First-principles data

Sn2Te3 in Pnma; r2SCAN+rVV10; orbital-resolved DOS at EF for Sn 5s (eV⁻¹ per Sn atom): 0.048; orbital-resolved DOS at EF for Sn 5p (eV⁻¹ per Sn atom): 0.033; orbital-resolved DOS at EF for Te 5s (eV⁻¹ per Te atom): 0.005; orbital-resolved DOS at EF for Te 5p (eV⁻¹ per Te atom): 0.11